Computed values

[r2SCAN+rVV10] Th₃Sb₄ (thorium antimonide) in I4̄3d: distance to the convex hull = 0.0 meV atom⁻¹, E_coh per atom = 5.44 eV atom⁻¹, crystallographic density D_x = 9.39 g/cm^3, heat of formation with spin-orbit effects included = -1.120 eV atom⁻¹
[HSE06] beta-Ga₂O₃ in C2/m, N–Ti defect pair (N(O)–Ti(Ga)): ε(+/2+) − E_v = 1.38 eV, E_c − ε(+/2+) = 2.80 eV, ε(0/+) − E_v = 1.75 eV, E_c − ε(0/+) = 2.43 eV
[r2SCAN+rVV10] Y₆Sb₃PSe₂ in C2/m: d_NN(Y–P) = 2.82 Å, d_NN(Y–Se) = 2.94 Å, d_NN(Y–Sb) = 2.99 Å
[an optimally tuned hybrid with spin-orbit coupling] Tl₃AsS₄ in Pnma, structure relaxed with r2SCAN+rVV10: computed E_g = 2.31 eV [experiment: band gap 1.8 eV]
[r²SCAN] Hf-Zr compound Hf₅Zr₃ in Pmm2: smallest hafnium–hafnium separation d_min = 3.13 Å, d_NN(Hf–Zr) = 3.15 Å, smallest zirconium–zirconium separation d_min = 3.16 Å
[HSE06] alpha-quartz SiO₂ in P3₂21, Cu interstitial (Cuᵢ) (remark: the host may rearrange around Cu_i(-1); shallow levels aren't counted): minimum stable charge = -1 e
[r2SCAN+rVV10] amorphous C₀.₅₂H₀.₄₈ (1.716 g/cm3) (remark: a learned potential made the glass): vibrational specific heat (harmonic, T = 500 K) = 1.81 J/(g K), vibrational specific heat (harmonic, T = 600 K) = 2.09 J/(g K)
[r²SCAN] Ca₂IrPd₃Ge₄ (calcium iridium palladium germanide) in P4̄m2: imaginary part of the interband dielectric function at 3 eV = 6.2, imaginary part of the interband dielectric function at 5 eV = 7.0
[r²SCAN] Zr-Ru-Bi compound Zr₆RuBi₂ in P6̄2m, (101̄0) surface plane: surface energy γ = 1.25 J m-2
[r²SCAN] TaNbW in Cmcm: ħω_p = 6.83 eV, rms Fermi velocity ⟨v_F²⟩^(1/2) = 5.69 ×10⁵ m/s, product of electrical resistivity ρ and carrier mean free path λ = 6.52 ×10⁻¹⁶ Ω m², plasma frequency along the direction where it is lowest = 5.30 eV, largest intraband plasma frequency = 7.61 eV, ρ_0λ along the best axis = 5.24 ×10⁻¹⁶ Ω m²
[r2SCAN+D3(BJ)] HfNb₂MoO₆ (hafnium niobium molybdenum oxide) in R3: largest local spin magnetic moment μ_spin = 0.959 Bohr magnetons
[r²SCAN] Ga₂ZnGeN₄ in Pmn2₁, (120) surface plane: surface energy γ = 1.84 J m-2